Simulation summary

[r2SCAN] TaZr₂Y₃N₆ (space group C2/m, #12): states at the Fermi level per eV per atom of its element (Y 4d) = 0.26, states at the Fermi level per eV per atom of its element (Zr 4d) = 0.46, states at the Fermi level per eV per atom of its element (Ta 5d) = 0.81, states at the Fermi level per eV per atom of its element (N 2p) = 0.095
[r2SCAN] Al₄Pt₂Co (space group R-3m, #166): states at the Fermi level per eV per atom of its element (Co 3d) = 0.35, states at the Fermi level per eV per atom of its element (Pt 5d) = 0.085, states at the Fermi level per eV per atom of its element (Al 3p) = 0.13
[r2SCAN] Ni5InSi (space group P4/mmm): states at the Fermi level per eV per atom of its element (Ni 3d) = 0.80, states at the Fermi level per eV per atom of its element (In 5s) = 0.096, states at the Fermi level per eV per atom of its element (In 5p) = 0.13, states at the Fermi level per eV per atom of its element (Si 3p) = 0.31
[r2SCAN] IrRuZrY (space group P4mm, #99): states at the Fermi level per eV per atom of its element (Y 4d) = 0.19, states at the Fermi level per eV per atom of its element (Zr 4d) = 0.15, states at the Fermi level per eV per atom of its element (Ru 4d) = 0.15, states at the Fermi level per eV per atom of its element (Ir 5d) = 0.36
[r2SCAN] ZnAuTi₂ (space group Pmmm, #47): states at the Fermi level per eV per atom of its element (Ti 3d) = 0.96, states at the Fermi level per eV per atom of its element (Au 5d) = 0.13, states at the Fermi level per eV per atom of its element (Zn 3d) = 0.018
[r2SCAN] beta-elemental tin: states at the Fermi level per eV per atom of its element (Sn 5s) = 0.067, states at the Fermi level per eV per atom of its element (Sn 5p) = 0.36